amorphous Ta2O5, Ge on Ta's site
functional: hybrid DFT (HSE06)
remark: this method missed its lab check; a learned potential made the glass
σ[ε_vert(0→-1) − E_VBM] over sites: 0.39 eV
σ[ε_vert(-2→-1) − E_VBM] over sites: 0.61 eV
σ[ε_vert(-3→-2) − E_VBM] over sites: 0.32 eV

non-crystalline Ga2O3, molybdenum incorporated on the gallium site (Mo_{Ga})
functional: hybrid DFT (HSE06)
remark: this method missed its lab check; a learned potential made the glass; often inside a band
σ[ε_vert(+2→+1) − E_VBM] over sites: 0.23 eV

amorphous AlN, Si on Al's site
functional: hybrid DFT (HSE06)
remark: this method missed its lab check in oxides; a learned potential made the glass; only 2 of 6 sites gave a value
σ[ε_vert(0→+1) − E_VBM] over sites: 0.01 eV
σ[ε_vert(0→-1) − E_VBM] over sites: 0.22 eV

amorphous ZrO2, Y on Zr's site
functional: hybrid DFT (HSE06)
remark: this method missed its lab check; a learned potential made the glass; only 3 of 6 sites gave a value
σ[ε_vert(0→-1) − E_VBM] over sites: 0.18 eV